Calculations on Zr3AlO in Cmcm (+0.5% biaxial strain in the (001) plane) with DFT (LDA) yield a density of states within about 0.2 eV of the Fermi level of 0.582 states/eV per atom.
Calculations on Ca4GeI4 in C2/m with r2SCAN+rVV10 yield a mean Bader basin volume (Ca) of 15.3 Å³, a mean Bader basin volume (Ge) of 47.0 Å³ and a mean Bader basin volume (I) of 50.7 Å³.